Simulation summary

- Hf5Co4 [C2/m]: r2SCAN plasma frequency 3.09 eV, Fermi velocity vF (rms) 2.86 ×10⁵ m/s, ρ0λ product 15.7 ×10⁻¹⁶ Ω m², ωp,min 2.57 eV, maximum plasma frequency 3.70 eV, best-axis ρλ 11.7 ×10⁻¹⁶ Ω m²
- Sc4SiAsSe2 [P2/m]: r2SCAN plasma frequency 3.74 eV, Fermi velocity vF (rms) 6.54 ×10⁵ m/s, ρ0λ product 23.2 ×10⁻¹⁶ Ω m², ωp,min 3.57 eV, maximum plasma frequency 3.83 eV, best-axis ρλ 22.3 ×10⁻¹⁶ Ω m²
- AmCsSe2 [R-3m]: r2SCAN+rVV10 plasma frequency 1.43 eV, Fermi velocity vF (rms) 1.93 ×10⁵ m/s, ρ0λ product 54.6 ×10⁻¹⁶ Ω m², ωp,min 0.39 eV, maximum plasma frequency 1.73 eV, best-axis ρλ 38.6 ×10⁻¹⁶ Ω m²
- Au5Pd4Hf [P-1]: r2SCAN plasma frequency 4.26 eV, Fermi velocity vF (rms) 5.77 ×10⁵ m/s, ρ0λ product 16.5 ×10⁻¹⁶ Ω m², ωp,min 3.60 eV, maximum plasma frequency 5.17 eV, best-axis ρλ 11.4 ×10⁻¹⁶ Ω m²
- ZnPtPdMn [I-4m2]: r2SCAN plasma frequency 3.42 eV, Fermi velocity vF (rms) 6.47 ×10⁵ m/s, ρ0λ product 28.7 ×10⁻¹⁶ Ω m², ωp,min 3.22 eV, maximum plasma frequency 3.78 eV, best-axis ρλ 23.6 ×10⁻¹⁶ Ω m²
- Ni2NbSe3 [P21/m]: r2SCAN+rVV10 plasma frequency 1.80 eV, Fermi velocity vF (rms) 2.00 ×10⁵ m/s, ρ0λ product 34.3 ×10⁻¹⁶ Ω m², ωp,min 0.94 eV, maximum plasma frequency 2.62 eV, best-axis ρλ 17.6 ×10⁻¹⁶ Ω m²
- AlHf3CN [P-3m1]: r2SCAN plasma frequency 3.06 eV, Fermi velocity vF (rms) 4.00 ×10⁵ m/s, ρ0λ product 22.5 ×10⁻¹⁶ Ω m², ωp,min 1.81 eV, maximum plasma frequency 3.52 eV, best-axis ρλ 17.4 ×10⁻¹⁶ Ω m²
- PtS-type platinum monoxide: r2SCAN plasma frequency 0.94 eV, Fermi velocity vF (rms) 1.94 ×10⁵ m/s, ρ0λ product 121 ×10⁻¹⁶ Ω m², ωp,min 0.65 eV, maximum plasma frequency 1.05 eV, best-axis ρλ 102 ×10⁻¹⁶ Ω m²